First-principles data

Q: What does DFT (PBE) give for Al2PAs (space group R3m)?
A: The volume of the conventional unit cell (hexagonal axes) is 265.9 Å³ and the number of formula units Z is 3.

Task: estimate the DFT (r2SCAN) result for rock salt magnesium telluride.
Answer: volume of the conventional unit cell (Z = 4) 210.6 Å³

Task: estimate the DFT (r2SCAN) result for quartz-type germanium oxide.
Answer: volume of the conventional unit cell 122.3 Å³ and number of atoms in the cell 9

Task: estimate the r2SCAN+rVV10 result for K8Bi2Se (space group No. 71).
Answer: volume of the conventional unit cell 862.4 Å³ and number of atoms in the cell 22